DFT results

Within r2SCAN meta-GGA, calcium gallate (CaGa₂O₄) (space group Pna2₁, #33) is found to have a shortest Ga–O bond length of 1.82 angstrom and a shortest Ca–O bond length of 2.26 angstrom.

CrZnAl2 (space group I4/mmm) was studied in r2SCAN meta-GGA, where its shortest Al–Al distance equals 2.70 angstrom and its shortest Cr–Zn bond length equals 2.70 angstrom.

Within r²SCAN+rVV10, C15H18Cl2O (space group C2) is found to have a shortest C–H bond length of 1.08 angstrom, a shortest C–O bond length of 1.33 angstrom, a shortest C–C distance of 1.34 angstrom and a shortest C–Cl bond length of 1.74 angstrom.

Within r2SCAN meta-GGA, La₂IrZn₂ intermetallic (space group C2/m, #12) is found to have a shortest Zn–Zn distance of 2.53 angstrom, a shortest Ir–Zn bond length of 2.59 angstrom and a shortest La–Ir bond length of 2.92 angstrom.

Within r2SCAN meta-GGA, YAuGa₃ intermetallic (space group I4̄m2, #119) is found to have a shortest Ga–Ga distance of 2.39 angstrom, a shortest Au–Ga bond length of 2.58 angstrom and a shortest Y–Ga bond length of 3.19 angstrom.

the cesium gallium oxide CsGaO₂ (space group Pbca, #61) was studied in r2SCAN meta-GGA, where its shortest Ga–O bond length equals 1.84 angstrom and its shortest Cs–O bond length equals 3.04 angstrom.

Within r2SCAN meta-GGA, tin(IV) fluoride (SnF₄) (space group I4₁/a, #88) is found to have a shortest Sn–F bond length of 2.02 angstrom.

the zirconium titanium cobalt antimonide ZrTiCo₂Sb₂ (space group Pm, #6) was studied in r2SCAN meta-GGA, where its shortest Co–Sb bond length equals 2.51 angstrom, its shortest Ti–Co bond length equals 2.51 angstrom and its shortest Zr–Co bond length equals 2.57 angstrom.